DFT results

With r2SCAN, we obtain for the Fe-Ni compound Fe5Ni7 (P4/mmm) (remark: not an altermagnet) a current spin polarization along the optimal direction of 0.00 %, a largest altermagnetic splitting between spin-up and spin-down bands of 0.00 eV and an average AM spin splitting of 0.000 eV.
Calculations on TaF4 (tantalum fluoride) (I4/mmm) (-3% biaxial strain parallel to (001), zero out-of-plane strain) with LDA (remark: without LO-TO splitting) yield a top zone-centre optical mode of 711 cm⁻¹.
With r2SCAN+rVV10 with HSE06 band edges, we obtain for a Mo monovacancy (V_Mo) in MoSeS (P-3m1) (remark: further charges may be stable) a (+/0) donor level above the valence band of 0.04 eV, a (+/0) donor level below the conduction band of 1.25 eV, a (0/−) acceptor level above the valence band of 0.37 eV, a (0/−) acceptor level below the conduction band of 0.92 eV, a (−/2−) double acceptor level above the valence band of 0.81 eV and a (−/2−) double acceptor level below the conduction band of 0.48 eV.
With r2SCAN, we obtain for Mg2Cu9In (R-3m) a shear modulus G of 31.1 GPa, a Young's modulus of 85.5 GPa, a Poisson's ratio of 0.38, a mass density of 7.34 g cm⁻³, a bulk modulus B of 114 GPa and a universal anisotropic index of 0.67.